Computed values

At the PBEsol level, PuSn3 (space group Pm-3m, no. 221) (remark: not the ground state) shows an elastic tensor component C12 of 51.00 GPa, an elastic tensor component C44 of 46.69 GPa, a maximum atom-resolved spin moment of 5.097 μ_B, a ν (Hill average) of 0.268, an aggregate compressional wave velocity V_P of 3.443 km s⁻¹ and a polycrystalline transverse sound velocity of 1.938 km s⁻¹.
According to r2SCAN, AuRh7 (space group Fm-3m, no. 225) (remark: doubtful) has an elastic tensor component C12 of 198.7 GPa, a ν (Hill average) of 0.293 and an aggregate compressional wave velocity V_P of 5.648 km s⁻¹.